Computed values

Task: estimate the r2SCAN+rVV10 result for orthorhombic AuSn₄ (001) covered by hexagonal TaB₂ (101̄2).
Answer: ideal work of separation (W_sep) 2.49 J/m², shortest interatomic distance across the interface 2.55 angstrom and contact potential difference V_CPD 0.00 eV

Task: estimate the r2SCAN+rVV10 result for bcc W (100) covered by fcc Au (100), fit 3.
Answer: ideal work of separation (W_sep) 3.64 J/m², shortest interatomic distance across the interface 2.65 angstrom and contact potential difference V_CPD 0.701 eV

Task: estimate the r2SCAN+rVV10 result for monoclinic Ga₂O₃ (100) covered by tetragonal CuBSe₂ (110).
Answer: ideal work of separation (W_sep) 0.298 J/m², shortest interatomic distance across the interface 3.00 angstrom and interfacial dipole shift -0.0854 eV

Task: estimate the r2SCAN+rVV10 result for orthorhombic AlInN₂ (010) [wurtzite (10-10)] covered by hexagonal SrAg₅ (112̄1) (remark: this method failed a lab check: work of separation).
Answer: ideal work of separation (W_sep) 1.91 J/m²

Task: estimate the r2SCAN+rVV10 result for tetragonal BaS₃ (100) covered by hexagonal CdSe (101̄0).
Answer: ideal work of separation (W_sep) 0.937 J/m², shortest interatomic distance across the interface 2.56 angstrom and interfacial dipole shift 0.390 eV

Q: What does r2SCAN+rVV10 give for rhombohedral Fe₂O₃ (101̄1) covered by tetragonal ZnP₂ (001)?
A: The ideal work of separation (W_sep) is 0.94 J/m², the shortest interatomic distance across the interface is 2.00 angstrom and the interfacial dipole shift is -0.46 eV.

Q: What does r2SCAN+rVV10 give for tetragonal BaSrTi₂O₆ (100) [perovskite (110)] covered by rhombohedral LaAlO₃ (101̄4)?
A: The ideal work of separation (W_sep) is 3.35 J/m², the shortest interatomic distance across the interface is 1.92 angstrom and the interfacial dipole shift is 0.15 eV.

Task: estimate the r2SCAN+rVV10 result for monoclinic HfZrO₄ (001) [ferroelectric hafnia (100)] covered by monoclinic Nb₂Se₃ (101̄) (remark: this method failed a lab check: work of separation).
Answer: ideal work of separation (W_sep) 0.58 J/m²

Task: estimate the r2SCAN+rVV10 result for stannite Cu₂CdGeTe₄ (001) covered by tetragonal GeO₂ (100).
Answer: ideal work of separation (W_sep) 0.38 J/m², shortest interatomic distance across the interface 2.19 angstrom and interfacial dipole shift 0.98 eV

Task: estimate the r2SCAN+rVV10 result for rock-salt TbN (100) covered by cubic RuAl (110) (remark: this method failed a lab check: work of separation).
Answer: ideal work of separation (W_sep) 1.78 J/m²

Q: What does r2SCAN+rVV10 give for cubic SrTiO₃ (110) covered by cubic AlP (110)?
A: The ideal work of separation (W_sep) is 1.73 J/m², the shortest interatomic distance across the interface is 1.83 angstrom and the interfacial dipole shift is 2.09 eV.

Task: estimate the r2SCAN+rVV10 result for triclinic In₄Sn₃O₁₂ (001) covered by bcc Ta (111) (remark: this method failed a lab check: work of separation).
Answer: ideal work of separation (W_sep) 4.21 J/m²

Task: estimate the r2SCAN+rVV10 result for Ni(111) on TaN(10−10) (tungsten carbide structure).
Answer: separation work 2.95 J/m², work of adhesion (lesser of the work of separation and twice the metal surface energy) 2.95 J/m², angle of contact 78.9 degrees and interfacial spacing d 1.83 angstrom

Q: What does r2SCAN+rVV10 give for monoclinic TiS₃ (001) covered by cubic In₂O₃ (100)?
A: The ideal work of separation (W_sep) is 0.34 J/m², the shortest interatomic distance across the interface is 1.56 angstrom and the interfacial dipole shift is 0.45 eV.

Q: What does r2SCAN+rVV10 give for P63/mcm Ti5Si3(0001) on Fd-3m LiZn(111)?
A: The ideal work of separation (W_sep) is 2.70 J/m², the shortest interatomic distance across the interface is 2.50 angstrom and the contact potential difference V_CPD is -0.06 eV.

Q: What does r2SCAN+rVV10 give for a film of Ag (001) on Nb₂O₅ (110) (B-type pentoxide type) (remark: this method failed a lab check: a work of adhesion's change between two substrates)?
A: The separation work is 0.76 J/m², the work of adhesion (lesser of the work of separation and twice the metal surface energy) is 0.76 J/m² and the angle of contact is 115 degrees.